Mg₂Hf₃TiO₁₀ (Cm, No. 8)
functional: DFT (r2SCAN)
average distance from Ti to its 6 nearest neighbors: 2.006 Å
average distance from Hf to its 6 nearest neighbors: 2.075 Å